Calculated properties

Formula	Space group	Functional	Result
AlSiO3	P-31m	r2SCAN with spin–orbit coupling	valence spin splitting 0.00 meV; valence spin splitting coefficient α 0.00 eV Å; conduction spin splitting 0.00 meV; conduction spin splitting coefficient α 0.00 eV Å
Hf(HPO₃)₂	#147	r2SCAN with spin–orbit coupling	valence spin splitting 0.00 meV; valence spin splitting coefficient α 0.00 eV Å; conduction spin splitting 0.00 meV; conduction spin splitting coefficient α 0.00 eV Å
C₁₁H₁₀N₂O₂S₂	#2	r2SCAN with spin–orbit coupling	valence spin splitting 0.00 meV; valence spin splitting coefficient α 0.00 eV Å; conduction spin splitting 0.00 meV; conduction spin splitting coefficient α 0.00 eV Å
TiAs₂O₇	#14	r2SCAN with spin–orbit coupling	valence spin splitting 0.00 meV; valence spin splitting coefficient α 0.00 eV Å; conduction spin splitting 0.00 meV; conduction spin splitting coefficient α 0.00 eV Å
Sr₂As₆O₁₁	#1	r2SCAN with spin–orbit coupling	valence spin splitting 0.00 meV; conduction spin splitting 0.00 meV
Lu(HSeO₃)(SeO₃)·2H₂O	#19	r2SCAN with spin–orbit coupling	valence spin splitting 2 meV; conduction spin splitting 8 meV
Rb₅NbS₄Cl₂	#38	r2SCAN with spin–orbit coupling	valence spin splitting 2 meV; conduction spin splitting 0.00 meV
C₂₆H₂₂Ag₂F₁₄O₄S₂	#2	r2SCAN with spin–orbit coupling	valence spin splitting 0.00 meV; valence spin splitting coefficient α 0.00 eV Å; conduction spin splitting 0.00 meV; conduction spin splitting coefficient α 0.00 eV Å
Ba3MgSi2O8	P-3	r2SCAN with spin–orbit coupling	valence spin splitting 0.00 meV; valence spin splitting coefficient α 0.00 eV Å; conduction spin splitting 0.00 meV; conduction spin splitting coefficient α 0.00 eV Å
ThBrF₃	#62	r2SCAN with spin–orbit coupling	valence spin splitting 0.00 meV; valence spin splitting coefficient α 0.00 eV Å; conduction spin splitting 0.00 meV; conduction spin splitting coefficient α 0.00 eV Å
cesium mercury cadmium fluoride Cs₃HgCd₂F₉	#164	r2SCAN with spin–orbit coupling	valence spin splitting 0.00 meV; valence spin splitting coefficient α 0.00 eV Å; conduction spin splitting 0.00 meV; conduction spin splitting coefficient α 0.00 eV Å
gamma-BaAlF₅	-	r2SCAN with spin–orbit coupling	valence spin splitting 0.00 meV; conduction spin splitting 0.00 meV
RbKIn2Cl4	P2/m	r2SCAN with spin–orbit coupling	valence spin splitting 0.00 meV; valence spin splitting coefficient α 0.00 eV Å; conduction spin splitting 0.00 meV; conduction spin splitting coefficient α 0.00 eV Å
Rb₂NaPBr₆	#225	r2SCAN with spin–orbit coupling	valence spin splitting 0.00 meV; valence spin splitting coefficient α 0.00 eV Å; conduction spin splitting 0.00 meV; conduction spin splitting coefficient α 0.00 eV Å
rubidium indium iodide Rb₄InI₅	#79	r2SCAN with spin–orbit coupling	valence spin splitting 0.00 meV; conduction spin splitting 2 meV
Li₃Ge₂Cl₇	#36	r2SCAN with spin–orbit coupling	valence spin splitting 0.00 meV; valence spin splitting coefficient α 0.05 eV Å; conduction spin splitting 52 meV
Cs₂SrP₂O₇	#15	r2SCAN with spin–orbit coupling	valence spin splitting 0.00 meV; valence spin splitting coefficient α 0.00 eV Å; conduction spin splitting 0.00 meV; conduction spin splitting coefficient α 0.00 eV Å
barium gallium niobium oxide Ba₂GaNbO₆	#166	r2SCAN with spin–orbit coupling	valence spin splitting 0.00 meV; valence spin splitting coefficient α 0.00 eV Å; conduction spin splitting 0.00 meV; conduction spin splitting coefficient α 0.00 eV Å
Na₇O₂Br₃	#139	r2SCAN with spin–orbit coupling	valence spin splitting 0.00 meV; valence spin splitting coefficient α 0.00 eV Å; conduction spin splitting 0.00 meV; conduction spin splitting coefficient α 0.00 eV Å
Rb4MgCdSn2	C2/m	r2SCAN with spin–orbit coupling	valence spin splitting 0.00 meV; valence spin splitting coefficient α 0.00 eV Å; conduction spin splitting 0.00 meV; conduction spin splitting coefficient α 0.00 eV Å
RhSbO4	P21/c	r2SCAN with spin–orbit coupling	valence spin splitting 0.00 meV; valence spin splitting coefficient α 0.00 eV Å; conduction spin splitting 0.00 meV; conduction spin splitting coefficient α 0.00 eV Å
C₁₀H₁₀F₆N₂PPd	#2	r2SCAN with spin–orbit coupling	valence spin splitting 0.00 meV; valence spin splitting coefficient α 0.00 eV Å; conduction spin splitting 0.00 meV; conduction spin splitting coefficient α 0.00 eV Å
SrBiO3	P21/c	r2SCAN with spin–orbit coupling	valence spin splitting 0.00 meV; valence spin splitting coefficient α 0.00 eV Å; conduction spin splitting 0.00 meV; conduction spin splitting coefficient α 0.00 eV Å
C₇H₁₁NO₄	#4	r2SCAN with spin–orbit coupling	valence spin splitting 2 meV; conduction spin splitting 0.00 meV